crystal  space group  theory  magnetic moment per formula unit [μB]
Cs2Mn(SO4)2·6H2O  P2_1/c  r2SCAN+U  5.00